DFT results

Calculations on PtAu3Sn6 (space group P21/c) with r2SCAN yield a worst-axis ρ0λ of 24.2 ×10⁻¹⁶ Ω m².
With r2SCAN+rVV10, we obtain for AlSnSe2 (space group I4/mcm) a worst-axis ρ0λ of 44.3 ×10⁻¹⁶ Ω m².
With r2SCAN, we obtain for monoclinic Zn₂PtSr₂ (space group C2/m) a worst-axis ρ0λ of 29.8 ×10⁻¹⁶ Ω m².
With r2SCAN, we obtain for hexagonal Co₆ScP₄ (space group P6̄m2) a worst-axis ρ0λ of 795 ×10⁻¹⁶ Ω m².
Calculations on orthorhombic OsTbB₄ (space group Pbam) with r2SCAN yield a worst-axis ρ0λ of 35.6 ×10⁻¹⁶ Ω m².
With r2SCAN, we obtain for UCo2Ge2 (space group I4/mmm) a worst-axis ρ0λ of 18.4 ×10⁻¹⁶ Ω m² and a spin polarisation of the current of -78 %.
With r2SCAN, we obtain for SrCaRu2O6 (space group Pmc21) a worst-axis ρ0λ of 27.7 ×10⁻¹⁶ Ω m² and a spin polarisation of the current of -100 %.
Calculations on hexagonal SnIrSc (space group P6̄2m) with r2SCAN yield a worst-axis ρ0λ of 23.4 ×10⁻¹⁶ Ω m².
Calculations on monoclinic Pd₂Sr₃Ge₄ (space group C2/m) with r2SCAN yield a worst-axis ρ0λ of 147 ×10⁻¹⁶ Ω m².
With r2SCAN, we obtain for tetragonal Mg₂YGe (space group P4/mmm) a worst-axis ρ0λ of 17.5 ×10⁻¹⁶ Ω m².
With r2SCAN, we obtain for Pd7InBi2Sb2 (space group C2/m) a worst-axis ρ0λ of 43.1 ×10⁻¹⁶ Ω m².
Calculations on orthorhombic Sn₂GaPd₈ (space group Immm) with r2SCAN yield a worst-axis ρ0λ of 16.8 ×10⁻¹⁶ Ω m².